First-principles data

[r²SCAN with HSE06 band edges] Cu6SnWSe8 (F-43m), Sn on Cu's site, in the growth that favours it most (remark: further charges may be stable): formation energy ΔEf with the Fermi level at the center of the bandgap = 1.18 eV
[r²SCAN+rVV10 with HSE06 band edges] Sr3Al2As4 (#15), C_As, Wyckoff position 8f (0.16, 0.08, 0.57), at the chemical potential limit most favorable to the defect (remark: further charges may be stable): formation energy ΔEf with the Fermi level at the center of the bandgap = 1.84 eV
[r²SCAN+rVV10 with HSE06 band edges] chalcopyrite CdSiSb2, Al_Si, in the growth limit that most favours this defect: formation energy ΔEf with the Fermi level at the center of the bandgap = -0.26 eV
[r²SCAN+rVV10 with HSE06 band edges] AgIn2PSe2 (#119), Se_P, in the growth limit that most favours this defect: formation energy ΔEf with the Fermi level at the center of the bandgap = -0.01 eV
[r²SCAN with HSE06 band edges] Y4Ti3GeO14 (R-3m), Ge on Ti's site, in the growth that favours it most (remark: further charges may be stable; Its formation energy is below zero at every Fermi level, so either the crystal takes up this defect in bulk, or a competing phase that would limit it isn't listed): formation energy ΔEf with the Fermi level at the center of the bandgap = -0.13 eV
[r²SCAN+rVV10 with HSE06 band edges] ordered ZrSe0.5S1.5 (#12), Nb_Zr, 4i site at (0.25, 0, 0.12), under the growth conditions most favorable for the defect: formation energy ΔEf with the Fermi level at the center of the bandgap = 0.52 eV
[r²SCAN+rVV10 with HSE06 band edges] Ca3In2As4 (#58), In_i, in the growth limit that most favours this defect: formation energy ΔEf with the Fermi level at the center of the bandgap = 2.41 eV
[r²SCAN+rVV10 with HSE06 band edges] Rb2Hg3S4 (#72), V_Hg, at (0, 0.34, 0.25), Wyckoff 8g, synthesis conditions most conducive to this defect (remark: further charges may be stable): formation energy ΔEf with the Fermi level at the center of the bandgap = 0.93 eV